Calculated properties

We ran HSE06+D3 on body-centered cubic sulphur hexafluoride (at p = 8 GPa) and found that its computed E_g (direct) is 9.610 eV.
We ran r²SCAN+rVV10 on Cm InGa3N4(010) [wurtzite (11-20)] on I41/a BaMoO4(001) and found that its separation work is 1.27 J/m2, its shortest interatomic distance across the interface is 1.99 Å and its interface dipole Δ is 0.754 eV.
We ran r²SCAN+SOC on LaCuMg (space group #189) and found that its formation enthalpy is 0.06 eV atom⁻¹.
We ran DFT-LDA on C9H14Br6N2O4 (space group #4) (at the lattice parameters of C9H14Cl6N2O4) and found that its computed E_g (direct) is 2.776 eV.
We ran r²SCAN+rVV10 with HSE06 band edges on a film of cubic SiGe(110) on hexagonal MoS2(0001) and found that its VBO (SiGe relative to MoS2) is 0.42 eV and its CBO (SiGe relative to MoS2) is -0.02 eV.
When SrSb2B4O12 (space group #15) is calculated with r2SCAN meta-GGA, the V_zz(Sr) is 5.75 ×10²¹ V/m², the quadrupole asymmetry parameter for strontium is 0.18, the Sr quadrupolar coupling magnitude is 42.4 MHz and the highest Sr NQR frequency is 7.05 MHz.
When amorphous Ge40As13S31Te16 is calculated with r²SCAN+rVV10 (remark: a learned potential made the glass), the density is 4.29 g/cm^3.
When W2Zn2Li2O9 (space group #165) (temperature: 300) is calculated with Boltzmann equation in PET-MAD, on a structure that the potential relaxed and DFT didn't, the κ_C/(κ_P + κ_C) at 300 K (phonon BTE, ML potential) is 27.81 %, the proportion of heat-carrying phonon scattering due to 4-phonon interactions at 300 K (Peierls-Boltzmann equation, machine-learning force field) is 12.3 %, the κ-weighted median phonon MFP (MLIP, BTE, 300 K) is 6.5 nm, the MLIP lattice thermal conductivity in the a direction at 300 K from the phonon BTE is 1.64 W/m-K, the lattice contribution to the thermal conductivity along b at 300 K (Boltzmann transport, ML interatomic potential) is 1.64 W/m-K and the κ_L along c at 300 K (MLIP-BTE) is 1.54 W/m-K.
When an ultrathin sheet of InS (indium(II) sulfide) is calculated with GGA-PBEsol, the computed band gap is 1.91 eV.
When the (100) surface of MnGa3 (space group P42/mnm) (9.2 Å film) is calculated with r2SCAN meta-GGA (remark: doubtful), the surface energy is 1.37 J/m2.
When CaMnO3 (calcium manganate) (space group #148) is calculated with r²SCAN+U shifted to the HSE06 gap, the static index of refraction (electronic only) is 2.20, the high-frequency dielectric constant ε_∞ is 4.83, the 589 nm refractive index is 2.30, the birefringence in the long-wavelength limit is 0.136, the 589 nm birefringence is 0.166 and the Abbe number V_d is 16.
We ran r²SCAN+rVV10 on Fr2SbCl5 (space group #107) and found that its closest Sb–Cl contact distance is 2.38 Å and its closest Fr–Cl contact distance is 3.62 Å.
We ran HSE06 hybrid DFT on a neutral O vacancy in pseudowollastonite-type SrGeO3 (space group C2/c) and found that its vacancy-induced change in total magnetic moment is 0.00 Bohr magnetons.
We ran r²SCAN shifted to the HSE06 gap on MnY4S7 (space group #8) and found that its static index of refraction (electronic only) is 2.50, its high-frequency dielectric constant ε_∞ is 6.25, its 589 nm refractive index is 2.68, its birefringence in the long-wavelength limit is 0.076, its 589 nm birefringence is 0.066 and its photon energy hν at the 1 per micron onset of direct absorption is 2.61 eV.
We ran HSE06 hybrid DFT on Pt4Ir (space group #87) and found that its bulk modulus B_0 is 300 GPa.
When D03 trimanganese silicide is calculated with r2SCAN meta-GGA, the 1D u_rms(Mn) at 298 K is 0.064 Å and the 1D u_rms(Si) at 298 K is 0.077 Å.
When HgAg2TlF8 (space group #22) is calculated with r2SCAN meta-GGA, the net magnetization is 0.00 μ_B/atom.
We ran r2SCAN meta-GGA on MgTi4N2S (space group P-6m2) (remark: metallic, and in good metals electrons carry most of the heat) and found that its bulk-to-shear modulus ratio is 1.45, its speed of sound (longitudinal) is 7.80 km/s, its transverse sound velocity is 4.68 km/s, its mean sound velocity v_m is 5.18 km/s, its θ_D is 649 K and its theoretical minimum κ_L is 1.7 W/m-K.
We ran r²SCAN+rVV10 on In2BaAs2 (space group #10) and found that its elastic constant C44 is 20.0 GPa, its elastic constant C55 is 25.1 GPa, its elastic constant C66 is 46.5 GPa, its elastic constant C15 is 2.0 GPa, its elastic constant C25 is 4.0 GPa and its elastic constant C35 is 4.0 GPa.
We ran r²SCAN+rVV10 on a (20-21)-oriented surface of Mg2SrSb2 (space group #164) and found that its surface energy is 0.70 J/m2.
When Ag6NiF12 (space group R-3) is calculated with HSE06 hybrid DFT, the computed band gap is 0.00 eV.
When C4H20MnN2O10S2 (space group P-1) is calculated with r²SCAN+U+rVV10, the elastic constant C45 is -4.1 GPa, the elastic constant C46 is 0.3 GPa and the elastic constant C56 is -5.4 GPa.
When fluorine incorporated on the selenium sublattice (F_Se) in Al2Ag2TeSe3 (space group #5) (Wyckoff site 4c, atomic coordinates 0.25, 0.27, 0.71) is calculated with HSE06 hybrid DFT, the (-1/+1) level relative to the valence band maximum is 1.60 eV and the (-1/+1) level's depth below the conduction band minimum is 0.59 eV.
We ran r²SCAN+rVV10 on BiYSr (space group #139) and found that its cell volume per atom is 34.6 A^3/atom.